Computed values

rubidium thallium erbium fluoride (Rb2TlErF6) (P21/c, #14)
functional: r²SCAN
cell volume V (Z = 2): 409.0 Å³
volume per atom: 20.45 Å³

copper vanadium sulfide (Cu3VS3) (P-1, #2)
functional: r2SCAN+rVV10
unit cell volume (14 atoms): 221.1 Å³
volume per atom: 15.79 Å³

Gd-Ru compound GdRu2 (Fd-3m, #227)
functional: LDA
unit cell volume: 407.6 Å³
number of atoms in the cell: 24

V-W compound V2W5 (C2/m, #12)
functional: r²SCAN
cell volume: 211.3 Å³
number of atoms in the cell: 14

Ti-Pd-Zn compound TiPd2Zn (I4/mmm, #139)
functional: r²SCAN
cell volume: 116.3 Å³
number of formula units Z: 2

cobalt ruthenium antimonide (Co2RuSb4) (P21/c, #14)
functional: r2SCAN+rVV10
unit cell volume: 1053 Å³
number of atoms in the cell: 56

Na2Cu2CrTe4 (C2/m)
functional: r2SCAN+rVV10
cell volume (18 atoms): 432.4 Å³
volume per atom: 24.02 Å³

La-Au-Zn compound La4Au3Zn (Pmm2, #25)
functional: SevenNet-0 (machine-learned potential)
volume of the conventional unit cell (Z = 1): 225.0 Å³

rubidium telluride (Rb2Te5) (C2/m, #12)
functional: MACE-MPA-0 (machine-learned potential)
cell volume V (Z = 2): 579.9 Å³

potassium gold chloride (KAuCl2) (P63/mmc, #194)
functional: HSE06
cell volume V (8 atoms): 314.1 Å³

terbium pentaphosphide (P21/m, #11)
functional: HSE06
cell volume: 243.8 Å³
number of formula units Z: 2

cadmium fluoride (P42/mnm, #136)
functional: PBE
unit cell volume: 97.83 Å³
number of atoms in the cell: 6

Lu2AsTe (P63/mmc, #194)
functional: r2SCAN+rVV10
unit cell volume: 197.6 Å³
number of formula units Z: 2

lithium magnesium zinc oxide (Li9Mg2ZnO3) (P-3m1, #164)
functional: r²SCAN
unit cell volume (15 atoms): 198.2 Å³

indium (I4/mmm, #139)
functional: MACE-MPA-0 (machine-learned potential)
volume of the conventional unit cell: 55.02 Å³
number of atoms in the cell: 2

rock-salt PbSe (Fm-3m)
functional: r²SCAN
volume of the conventional unit cell: 235.9 Å³
number of formula units Z: 4

Y3AgAu2 (P4/mmm)
functional: r²SCAN
volume of the conventional unit cell: 139.7 Å³
number of atoms in the cell: 6

rubidium sodium manganese hydride (RbNaMnH6) (F-43m, #216)
functional: WC
unit cell volume (36 atoms): 507.6 Å³

CdHg4Se4Te (I-4m2, #119)
functional: PBEsol
cell volume: 595.7 Å³
number of formula units Z: 2

manganese cobalt boride (Mn2Co21B6) (Fm-3m, #225)
functional: PET-OMat-S (machine-learned potential)
volume of the unit cell (116 atoms): 1117 Å³

GeSi5C6 (P31m)
functional: GFN1-xTB (tight binding)
unit cell volume: 137.6 Å³
number of atoms in the cell: 12

Th2COSe (P63mc, #186)
functional: r2SCAN+rVV10
conventional cell volume (Z = 2): 206.8 Å³
volume per atom: 20.68 Å³

sodium cerium titanium sulfide (Na2CeTiS4) (P2/m, #10)
functional: r²SCAN
unit cell volume (Z = 1): 174.3 Å³
volume per atom: 21.79 Å³

In3GaSe4 (I-42m)
functional: r²SCAN
unit cell volume (16 atoms): 435.8 Å³

Ti-Cr-Tc compound TiCrTc2 (Fm-3m, #225)
functional: r²SCAN
unit-cell volume (16 atoms): 219.8 Å³

Y-Ni-Sn compound YNiSn (Pnma, #62)
functional: r²SCAN
cell volume: 243.0 Å³
number of formula units Z: 4

SnGeO4 (Cmmm, #65)
functional: MACE-MPA-0 (machine-learned potential)
cell volume: 133.5 Å³
number of formula units Z: 2
volume per atom: 11.13 Å³

omega-tantalum (P6/mmm, #191)
functional: r²SCAN
unit cell volume (3 atoms): 55.35 Å³

cubanite (CuFe2S3) (Pnma, #62)
functional: RPBE
cell volume (24 atoms): 456.5 Å³
volume per atom: 19.02 Å³

ordered Cs0.75K0.25 (Fm-3m, #225)
functional: r²SCAN
unit cell volume (16 atoms): 1725 Å³

Hf-Os-Al compound Hf6Os7Al16 (Fm-3m, #225)
functional: r²SCAN
volume of the unit cell (116 atoms): 1843 Å³

hafnium chromium molybdenum nitride (Hf2CrMoN4) (P4mm, #99)
functional: PET-OMat-S (machine-learned potential)
remark: not the ground state
unit cell volume: 85.96 Å³
number of formula units Z: 1